{"formula": "rhombohedral NaBa₃TaO₆", "sg": "R3̄c", "case": "hole transport", "xc": "HSE06 with spin–orbit coupling", "remark": "The holes are so heavy that they may hop rather than move in bands, which the calculation assumes", "Seebeck coefficient at 300 K and a carrier concentration of 1e+18 cm⁻³ [μV K⁻¹]": 760, "Seebeck coefficient at 300 K and a carrier concentration of 1e+19 cm⁻³ [μV K⁻¹]": 561, "Seebeck coefficient at 300 K and a carrier concentration of 1e+20 cm⁻³ [μV K⁻¹]": 363, "Seebeck coefficient at 300 K and a carrier concentration of 1e+21 cm⁻³ [μV K⁻¹]": 165}
{"formula": "C4H6ClLiN2", "sg": "Pca21", "case": "holes", "xc": "HSE06 with spin–orbit coupling", "Seebeck coefficient at 300 K and a carrier concentration of 1e+18 cm⁻³ [μV K⁻¹]": 712, "Seebeck coefficient at 300 K and a carrier concentration of 1e+19 cm⁻³ [μV K⁻¹]": 513, "Seebeck coefficient at 300 K and a carrier concentration of 1e+20 cm⁻³ [μV K⁻¹]": 314, "Seebeck coefficient at 300 K and a carrier concentration of 1e+21 cm⁻³ [μV K⁻¹]": 107}
{"formula": "RbPbPS4", "sg": "P212121", "case": "electrons", "xc": "HSE06 with spin–orbit coupling", "Seebeck coefficient at 300 K and a carrier concentration of 1e+18 cm⁻³ [μV K⁻¹]": -553, "Seebeck coefficient at 300 K and a carrier concentration of 1e+19 cm⁻³ [μV K⁻¹]": -355, "Seebeck coefficient at 300 K and a carrier concentration of 1e+20 cm⁻³ [μV K⁻¹]": -161, "Seebeck coefficient at 300 K and a carrier concentration of 1e+21 cm⁻³ [μV K⁻¹]": -48}
{"formula": "rhombohedral InAsO₃", "sg": "R3m", "case": "electron carriers", "xc": "HSE06 with spin–orbit coupling", "Seebeck coefficient at 300 K and a carrier concentration of 1e+18 cm⁻³ [μV K⁻¹]": -395, "Seebeck coefficient at 300 K and a carrier concentration of 1e+19 cm⁻³ [μV K⁻¹]": -205, "Seebeck coefficient at 300 K and a carrier concentration of 1e+20 cm⁻³ [μV K⁻¹]": -64}
{"formula": "monoclinic BiAsTe₃", "sg": "P2₁/m", "case": "electron carriers", "xc": "r2SCAN with spin–orbit coupling", "remark": "The undoped crystal's own electrons and holes change the coefficient by 10 μV/K or more up to 10¹⁸ per cm³ at 300 K, up to 10¹⁹ at 600 K and up to 10²⁰ at 900 K, and the second set's often at heavier doping and lower temperature too. Those values hang on the gap, and on giving electrons and holes the same relaxation time. r2SCAN usually makes a gap too narrow. HSE06 gives these bands a gap of 0.40 eV", "Seebeck coefficient at 300 K and a carrier concentration of 1e+18 cm⁻³ [μV K⁻¹]": -486, "Seebeck coefficient at 300 K and a carrier concentration of 1e+19 cm⁻³ [μV K⁻¹]": -325, "Seebeck coefficient at 300 K and a carrier concentration of 1e+20 cm⁻³ [μV K⁻¹]": -138, "Seebeck coefficient at 300 K and a carrier concentration of 1e+21 cm⁻³ [μV K⁻¹]": -27}
{"formula": "SrMgNiH4", "sg": "P213", "case": "holes", "xc": "r2SCAN with spin–orbit coupling", "Seebeck coefficient at 300 K and a carrier concentration of 1e+18 cm⁻³ [μV K⁻¹]": 752, "Seebeck coefficient at 300 K and a carrier concentration of 1e+19 cm⁻³ [μV K⁻¹]": 554, "Seebeck coefficient at 300 K and a carrier concentration of 1e+20 cm⁻³ [μV K⁻¹]": 356, "Seebeck coefficient at 300 K and a carrier concentration of 1e+21 cm⁻³ [μV K⁻¹]": 162}
{"formula": "BaCaMgSbP", "sg": "Cmc21", "case": "holes", "xc": "HSE06 with spin–orbit coupling", "Seebeck coefficient at 300 K and a carrier concentration of 1e+18 cm⁻³ [μV K⁻¹]": 497, "Seebeck coefficient at 300 K and a carrier concentration of 1e+19 cm⁻³ [μV K⁻¹]": 302, "Seebeck coefficient at 300 K and a carrier concentration of 1e+20 cm⁻³ [μV K⁻¹]": 125, "Seebeck coefficient at 300 K and a carrier concentration of 1e+21 cm⁻³ [μV K⁻¹]": 35}
{"formula": "hexagonal barium gallate", "sg": "P6₃22", "case": "electron carriers", "xc": "HSE06 with spin–orbit coupling", "Seebeck coefficient at 300 K and a carrier concentration of 1e+18 cm⁻³ [μV K⁻¹]": -372, "Seebeck coefficient at 300 K and a carrier concentration of 1e+19 cm⁻³ [μV K⁻¹]": -184, "Seebeck coefficient at 300 K and a carrier concentration of 1e+20 cm⁻³ [μV K⁻¹]": -53}
{"formula": "orthorhombic Hg₂ZnO₃", "sg": "Cmc2₁", "case": "electron carriers", "xc": "r2SCAN with spin–orbit coupling", "remark": "The undoped crystal's own electrons and holes change the coefficient by 10 μV/K or more up to 10¹⁹ per cm³ at 300 K, up to 10²⁰ at 600 K and up to 10²⁰ at 900 K, and the second set's often at heavier doping and lower temperature too. Those values hang on the gap, and on giving electrons and holes the same relaxation time. r2SCAN usually makes a gap too narrow. HSE06 gives these bands a gap of 0.08 eV", "Seebeck coefficient at 300 K and a carrier concentration of 1e+18 cm⁻³ [μV K⁻¹]": -60, "Seebeck coefficient at 300 K and a carrier concentration of 1e+19 cm⁻³ [μV K⁻¹]": -114, "Seebeck coefficient at 300 K and a carrier concentration of 1e+20 cm⁻³ [μV K⁻¹]": -83}
{"formula": "TaO(PO4)", "sg": "P4/n", "case": "holes", "xc": "r2SCAN with spin–orbit coupling", "Seebeck coefficient at 300 K and a carrier concentration of 1e+18 cm⁻³ [μV K⁻¹]": 738, "Seebeck coefficient at 300 K and a carrier concentration of 1e+19 cm⁻³ [μV K⁻¹]": 539, "Seebeck coefficient at 300 K and a carrier concentration of 1e+20 cm⁻³ [μV K⁻¹]": 342, "Seebeck coefficient at 300 K and a carrier concentration of 1e+21 cm⁻³ [μV K⁻¹]": 155}
{"formula": "ZnZrNb2O8", "sg": "P2", "case": "holes", "xc": "HSE06 with spin–orbit coupling", "Seebeck coefficient at 300 K and a carrier concentration of 1e+18 cm⁻³ [μV K⁻¹]": 712, "Seebeck coefficient at 300 K and a carrier concentration of 1e+19 cm⁻³ [μV K⁻¹]": 514, "Seebeck coefficient at 300 K and a carrier concentration of 1e+20 cm⁻³ [μV K⁻¹]": 317, "Seebeck coefficient at 300 K and a carrier concentration of 1e+21 cm⁻³ [μV K⁻¹]": 138}
{"formula": "tetragonal MgGa₂SnN₄", "sg": "I4̄2m", "case": "electron carriers", "xc": "r2SCAN with spin–orbit coupling", "Seebeck coefficient at 300 K and a carrier concentration of 1e+18 cm⁻³ [μV K⁻¹]": -263, "Seebeck coefficient at 300 K and a carrier concentration of 1e+19 cm⁻³ [μV K⁻¹]": -100, "Seebeck coefficient at 300 K and a carrier concentration of 1e+20 cm⁻³ [μV K⁻¹]": -27}
{"formula": "tetragonal BaSr₂Hf₂O₇", "sg": "I4/mmm", "case": "electron carriers", "xc": "HSE06 with spin–orbit coupling", "Seebeck coefficient at 300 K and a carrier concentration of 1e+18 cm⁻³ [μV K⁻¹]": -471, "Seebeck coefficient at 300 K and a carrier concentration of 1e+19 cm⁻³ [μV K⁻¹]": -275, "Seebeck coefficient at 300 K and a carrier concentration of 1e+20 cm⁻³ [μV K⁻¹]": -91, "Seebeck coefficient at 300 K and a carrier concentration of 1e+21 cm⁻³ [μV K⁻¹]": -19}
{"formula": "orthorhombic TaIrSi", "sg": "Pnma", "case": "hole transport", "xc": "HSE06 with spin–orbit coupling", "Seebeck coefficient at 300 K and a carrier concentration of 1e+18 cm⁻³ [μV K⁻¹]": -3, "Seebeck coefficient at 300 K and a carrier concentration of 1e+19 cm⁻³ [μV K⁻¹]": -3, "Seebeck coefficient at 300 K and a carrier concentration of 1e+20 cm⁻³ [μV K⁻¹]": -3, "Seebeck coefficient at 300 K and a carrier concentration of 1e+21 cm⁻³ [μV K⁻¹]": 1}
{"formula": "rhombohedral Y₄AgBiS₈", "sg": "R3m", "case": "hole transport", "xc": "HSE06 with spin–orbit coupling", "Seebeck coefficient at 300 K and a carrier concentration of 1e+18 cm⁻³ [μV K⁻¹]": 570, "Seebeck coefficient at 300 K and a carrier concentration of 1e+19 cm⁻³ [μV K⁻¹]": 372, "Seebeck coefficient at 300 K and a carrier concentration of 1e+20 cm⁻³ [μV K⁻¹]": 177, "Seebeck coefficient at 300 K and a carrier concentration of 1e+21 cm⁻³ [μV K⁻¹]": 40}
{"formula": "BaMgSi", "sg": "Pnma", "case": "holes", "xc": "r2SCAN with spin–orbit coupling", "remark": "The undoped crystal's own electrons and holes change the coefficient by 10 μV/K or more up to 10¹⁸ per cm³ at 300 K, up to 10¹⁹ at 600 K and up to 10²⁰ at 900 K, and the second set's often at heavier doping and lower temperature too. Those values hang on the gap, and on giving electrons and holes the same relaxation time. r2SCAN usually makes a gap too narrow. HSE06 gives these bands a gap of 0.37 eV", "Seebeck coefficient at 300 K and a carrier concentration of 1e+18 cm⁻³ [μV K⁻¹]": 528, "Seebeck coefficient at 300 K and a carrier concentration of 1e+19 cm⁻³ [μV K⁻¹]": 359, "Seebeck coefficient at 300 K and a carrier concentration of 1e+20 cm⁻³ [μV K⁻¹]": 167, "Seebeck coefficient at 300 K and a carrier concentration of 1e+21 cm⁻³ [μV K⁻¹]": 38}